the study of adsorption in HSE06+D4 (starting from r²SCAN's structures) predicts that a (100) slab of titanium indium antimonide Ti5In2Sb [#140] has an adsorption energy of H by HSE06+D4 of -0.746 eV.